Calculated properties

amorphous Al0.9P0.1O1.6 on 4H-SiC | dielectric-dependent PBE0 (remark: a learned potential made the glass) | calculated dielectric film band gap (E$_g$): 7.581 eV
Al$_4$Cu$_3$PtLa$_2$ in No. 115, Cd substituting for Al (site 2 of 3), 1 in 16 | HSE06 hybrid DFT | electronic density of states near the Fermi level (within about 0.4 eV): 0.541 states/eV per atom
C$_8$H$_{10}$N$_4$O$_2$ in No. 14 | r2SCAN+rVV10 | conduction-band effective mass: 2.00 m₀
In$_2$GeTe in No. 122 | GGA-PBEsol | enthalpy of formation: -0.10 eV per atom
SnSr$_2$O$_2$S$_2$ in No. 12, at 600 K | r2SCAN meta-GGA | median mean free path Λ of thermal energy carriers: 14 nm | median speed of heat-carrying phonons: 2.6 km/s | median lifetime of heat-carrying phonons: 5.1 ps
Mo11NiSi24 in P1 | r2SCAN meta-GGA | enthalpy of formation: -0.37 eV per atom
Sn$_6$Mn in No. 63 | DFT-LDA | magnetic moment per atom: 0.43 μB per atom
W$_3$Ba$_2$O$_{10}$(100) surface in No. 12, terminated by half a layer of O over O, from the bulk band edges | r2SCAN+U | surface electron affinity: 3.38 eV
Au$_3$V in No. 139 | SevenNet-l3i5 (machine-learned potential) (remark: not the ground state; doubtful: it relaxed to a cell whose proportions differ from the given one's by over 8%) | enthalpy of formation: 0.06 eV per atom
WTiS$_2$Te$_2$ in No. 187 | optB88-vdW | maximum local spin moment: 0.162 Bohr magnetons
Bi$_2$ZnAgBa in No. 119 | r2SCAN+rVV10 | Ba-site V$_{zz}$: 2.80 ×10²¹ V/m² | EFG asymmetry parameter η at the Ba site: 0.00 | size of the Ba NMR quadrupolar coupling C$_Q$: 16.0 MHz | highest zero-field quadrupole resonance frequency of the Ba nuclei: 7.98 MHz | Ag-site V$_{zz}$: -0.69 ×10²¹ V/m² | EFG asymmetry parameter η at the Ag site: 0.00
SnAu$_2$S$_2$Se in No. 36 | HSE03 | calculated minimum direct band gap: 2.068 eV
MgRu2Se5 in Pca21 | r2SCAN+rVV10 | magnetic moment per atom: 0.00 μB per atom
Bi$_4$Sb$_2$S$_9$ in No. 15 | r2SCAN and r2SCAN+rVV10 | ion-clamped dielectric constant: 10.0 | ε$_{ion}$: 23.6 | n: 3.17 | birefringence Δn: 0.221 | R (below E$_g$): 0.270 | electronic polarizability volume: 74.5 Å³ per formula unit
Rb4P21I in Cmcm | r2SCAN+rVV10 | elastic tensor component C$_{44}$: 4.8 GPa | elastic tensor component C$_{55}$: 13.9 GPa | elastic tensor component C$_{66}$: 9.7 GPa
RhCo$_4$ in No. 87, +1% biaxial strain in the (001) plane | r2SCAN meta-GGA (remark: without LO-TO splitting) | highest optical phonon frequency at Γ: 239 cm^-1
Tm2Co3Ga9 in Cmcm | r2SCAN, from the optical spectrum | ω$_p$,intra: 3.02 eV
AlCo$_2$La$_2$ in No. 15 | r2SCAN meta-GGA | volume per atom: 20.9 Å^3/atom
AlGeTaO6 in P2/c | r2SCAN+U | crystal density: 6.78 g/cm³
Pt$_2$Te in No. 194 | PBEsol with spin–orbit coupling | T$_c$ assuming an effective Coulomb repulsion μ* of 0.10: 0.83 K | T$_c$ assuming an effective Coulomb repulsion μ* of 0.16: 0.17 K
LaSc2N3 in C2/m | r2SCAN meta-GGA | volume per atom: 13.5 Å^3/atom
YPSe$_2$S$_2$ in No. 2, at 600 K | r2SCAN+rVV10 | median mean free path Λ of thermal energy carriers: 15 nm | median speed of heat-carrying phonons: 1.8 km/s | median lifetime of heat-carrying phonons: 7.6 ps
ordered InCuHfSe$_{0.5}$S$_{2.5}$ in No. 6 | r2SCAN meta-GGA | volume per atom: 22.4 Å^3/atom
CrS$_2$O$_8$Br in No. 12 | HSE06 hybrid DFT | calculated minimum direct band gap: 0.31 eV